DFT results

tetragonal SrMoO4, element: Sr / r²SCAN+U, harmonic, at constant volume / vibrational heat capacity C_v at 298 K from r2SCAN+U harmonic phonons 114.0 J/(mol K) [experiment: heat capacity 117.1 J/(mol K) (298 K)]
O5 Pb1 Ti2 (Pmmn) / r²SCAN+U, harmonic, at constant volume / vibrational heat capacity C_v at 298 K from r2SCAN+U harmonic phonons 153.6 J/(mol K)